Calculated properties

Mn-Pd-Sn compound Mn$_{2}$Pd$_{3}$Sn (space group C2/m, no. 12) | DFT (r2SCAN) | d(log moment)/d(log volume): 0.33 | bulk modulus of elasticity: 137 GPa
VPO$_{4}$·H$_{2}$O (space group C2/c, no. 15) | r2SCAN+U | computed energy gap: 1.76 eV
La-Ir-Pd compound La$_{2}$IrPd (space group Amm2, no. 38), (010)-oriented surface, 7.9 Å film | DFT (PBEsol) | electronic DOS in a window of about ±0.2 eV centered on the Fermi energy: 0.775 states/eV per atom
bismuth niobium oxide Bi$_{7}$Nb$_{3}$O$_{18}$ (space group P1, no. 1) | r2SCAN shifted to the HSE06 gap | n at 589 nm along the indicatrix axis 24° from the crystallographic c axis: 2.42 | principal refractive index at 589 nm approximately along b*: 2.47 | n (λ = 589 nm, E at 28° to a): 2.50
BePo (space group F$\bar{4}$3m, no. 216) | HSE06+D3 | computed direct gap E$_{g}$^dir: 2.87 eV | theoretical density: 7.67 g cm⁻³ [observed: density 7.3 g/cm³ (sphalerite)]
Mg3WN4 (space group Pmn21) | DFT (r2SCAN) | computed E$_{g}$ (nonpolar reference): 1.38 eV
Au-Ga-Sn compound AuGaSn (space group F$\bar{4}$3m, no. 216) | DFT (r2SCAN) | bulk elastic modulus: 79 GPa
Mn2Pt3Ga (space group C2/m) | DFT (r2SCAN) | average net Bader charge per Mn atom: 0.97 e | average net Bader charge per Pt atom: -0.89 e | average net Bader charge per Ga atom: 0.74 e